Calculated properties

| Compound | Theory | Remark | Base-10 logarithm of the doping limit per cm³ |
|---|---|---|---|
| GaSb:Zn (N_Zn = 10^19.3 cm⁻³, T_growth = 700 °C, anion share = 0.5) | Our DFT code (r2SCAN) | in holes, at the solubility limit | 20.72 |
| magnesium-doped CuScO2 with a dopant concentration of 10^20.3 cm⁻³, grown at 1100 °C with anion and copper shares of 0 and 1 respectively | VASP (PBEsol with hybrid band edges) | in holes, at the solubility limit | 19.14 |
| BP:Be (N_Be = 10^20.37 cm⁻³, T_growth = 1100 °C, anion share = 1) | VASP (PBEsol) | in holes, at the solubility limit | 18.55 |
| GaAs grown in a hydrogen ambient (10^−1 bar, 475 °C, anion share 0.33) with Zn at a doping level of 10^18.8 cm⁻³ and given a post-growth anneal at 475 °C | VASP (PBEsol with hybrid band edges) | in holes, at the solubility limit | 18.70 |
| magnesium-doped CuGaS2 with a dopant concentration of 10^16.5 cm⁻³, grown at 925 °C with anion and copper shares of 1 and 1 respectively | Our DFT code (r2SCAN) | in holes, at the solubility limit | 21.03 |
| 4H polytype of SiC containing 10^18.25 Al dopant atoms/cm³ after 1300 °C growth in a 10^−1 bar hydrogen ambient with anion share 1 followed by annealing at 1200 °C | VASP (PBEsol) | hydrogen from H2 or its compound with the anion, whichever gives it the lower chemical potential; in holes, at the solubility limit | 18.94 |
| (Mg, Te)-codoped GaAs (10^19.85 and 10^18.8 cm⁻³, respectively) grown at 1000 °C with anion share 0.65 under a hydrogen partial pressure of 10^−1 bar and post-annealed at 475 °C | VASP (PBEsol) | in holes, at the solubility limit | 20.00 |
| Ge, doped with 10^18 cm⁻³ Ga, grown at 900 °C | VASP (PBEsol with hybrid band edges) | in holes, at the solubility limit | 20.67 |
| Li-doped (10^17.65 cm⁻³) MgTe alloyed with 48% ZnTe and grown at 600 °C with an anion share of 1 | HSE (33% exact exchange) defect energies in mass action | in holes, at the solubility limit | 16.24 |
| WS2:Ta (N_Ta = 10^20.4 cm⁻³, T_growth = 600 °C, anion share = 0.3) | Our DFT code (r2SCAN) | in holes, at the solubility limit | 20.43 |
| SnO:Na (N_Na = 10^19.6 cm⁻³, T_growth = 545 °C, anion share = 1) | Our DFT code (r2SCAN) | in holes, at the solubility limit | 19.89 |
| GaAs:Be (N_Be = 10^18.45 cm⁻³, T_growth = 600 °C, anion share = 0.65) | VASP (PBEsol with hybrid band edges) | in holes, at the solubility limit | 19.78 |